We ran optB88-vdW on orthorhombic Sr2Ag4BiSb3 (C222, #21) and found that its density of states within about 0.4 eV of the Fermi level is 0.245 states/eV per atom. When NbV2W9 (Immm) (+3.6% shear strain between [010] and [001]) is calculated with HSE06, the density of states within about 0.4 eV of the Fermi level is 0.353 states/eV per atom, the energy relative to the unstrained cell is 7.147 meV/atom and the shear stress is 4.108 GPa.